DFT results

Formula & Theory & Remark & E$_{v}$(Si$_{0.5}$Ge$_{0.5}$) - E$_{v}$(Ge) [eV] & E$_{c}$(Si$_{0.5}$Ge$_{0.5}$) - E$_{c}$(Ge) [eV] \\
\hline
interface of Si$_{0.5}$Ge$_{0.5}$ grown on (001) germanium & DFT-HSE06 & the alloy is an ordered stand-in & -0.11 & -0.23 \\